First-principles data

crystal  space group  functional  remark  result
MnRe5Cd2Ge4  #65  GGA-PBEsol  not the ground state  unit cell volume (Z = 2) 418.5 Å³
TaNbSb2O10  #6  GGA-PBEsol  -  unit cell volume 192.9 Å³; number of atoms in the cell 14; volume per atom 13.78 Å³
ZrHf2S2Se4  P3m1  r2SCAN+D3(BJ)+SOC  -  volume of the conventional unit cell (Z = 1) 218.9 Å³
Zr3N4  Pnma  r2SCAN meta-GGA  -  unit cell volume (Z = 4) 330.7 Å³; volume per atom 11.81 Å³
Mn2RuZnC  #123  SCAN  not the ground state; doubtful  cell volume V 61.71 Å³; number of formula units Z 1
GeInSb3Te7  #156  rev-vdW-DF2  -  volume of the unit cell (Z = 1) 376.1 Å³
Mg5HgSSe5  #146  HSE06 hybrid DFT  -  unit cell volume (hexagonal axes) 940.1 Å³; number of formula units Z 3
SnGe4C  #119  SOGGA  -  volume of the conventional unit cell (12 atoms) 242.0 Å³; volume per atom 20.17 Å³
AgCuNiSn  #40  GGA-PBEsol  -  unit cell volume (Z = 4) 236.0 Å³
Ba2Sn3O8  #12  r2SCAN meta-GGA  -  conventional cell volume 422.8 Å³; number of formula units Z 2
AgCo4GaSe8  #216  r2SCAN meta-GGA  -  unit cell volume (Z = 4) 1065 Å³
Sc4B2SbTe  #187  vdW-DF2  -  cell volume 167.9 Å³; number of formula units Z 1